Crystal & Space group & Functional & Result \\
\hline
Na$_3$LaU$_2$Se$_6$ & C2/m & r²SCAN+rVV10 & m$_e$* along b 0.26 m_0; a-axis electron effective mass 0.26 m_0; m$_e$* (⊥ ab) 0.63 m_0 \\
LiPbMnO4 & Imma & r²SCAN+U & m$_e$* along b 0.35 m_0; a-axis electron effective mass 0.41 m_0; electron effective mass along the c axis 0.52 m_0 \\
aluminum oxyfluoride (AlOF) & Pnma & DFT-r2SCAN & electron effective mass along the c axis 0.46 m_0; m$_e$* along b 0.47 m_0; a-axis electron effective mass 0.47 m_0 \\
NaFeCl$_3$ & P2$_1$/m & r²SCAN+U+rVV10 & m$_e$* along b 6.3 m_0; a-axis electron effective mass 36 m_0 \\
K2La2US6 & C2/m & r²SCAN+rVV10 & m$_e$* (7° from [100]) 30 m_0 \\
BaCeAuSe$_2$S & Cmcm & r²SCAN+rVV10 & a-axis electron effective mass 0.80 m_0; electron effective mass along the c axis 1.3 m_0; m$_e$* along b 1.5 m_0 \\
BaMn$_2$Ti$_2$O$_7$ & Imm2 & r²SCAN+U & a-axis electron effective mass 1.1 m_0; m$_e$* along b 5.1 m_0; electron effective mass along the c axis 15 m_0 \\
monoclinic Cu(CO)(HSO4) & No. 14 & r²SCAN+rVV10 & effective electron mass at 19° to the ab-plane normal 3.1 m_0; m$_e$* (19° from [100]) 4.8 m_0; m$_e$* along b 6.4 m_0 \\
K$_2$AgZnCl$_5$ & Cmc2$_1$ & r²SCAN+rVV10 & a-axis electron effective mass 0.32 m_0; electron effective mass along the c axis 0.54 m_0; m$_e$* along b 0.73 m_0 \\
Cs$_4$La$_3$BiS$_8$ & R-3m & r²SCAN+rVV10 & m$_e$* in the ab plane 0.65 m_0; electron effective mass along the c axis 0.66 m_0 \\
BaAg2SiF8 & P2/m & DFT-r2SCAN & effective electron mass at 9° to the ab-plane normal 0.56 m_0; m$_e$* along b 0.57 m_0; m$_e$* (9° from [100]) 0.69 m_0 \\
calcium carbonate (CaCO$_3$) & Pnma & DFT-r2SCAN & m$_e$* along b 1.2 m_0; a-axis electron effective mass 1.3 m_0; electron effective mass along the c axis 1.9 m_0 \\
LiBr·H$_2$O & Pmma & r²SCAN+rVV10 & electron effective mass along the c axis 0.33 m_0; a-axis electron effective mass 0.41 m_0; m$_e$* along b 0.50 m_0 \\
RbIrTe$_2$ & R-3m & r²SCAN+rVV10 & m$_e$* in the ab plane 0.23 m_0; electron effective mass along the c axis 0.41 m_0 \\
RbTlPtF$_6$ & P312 & DFT-r2SCAN & m$_e$* in the ab plane 6.6 m_0; electron effective mass along the c axis 3.0 m_0 \\
BaCu(CO$_3$)F$_2$ & Pbcm & DFT-r2SCAN & m$_e$* along b 3.7 m_0; electron effective mass along the c axis 22 m_0 \\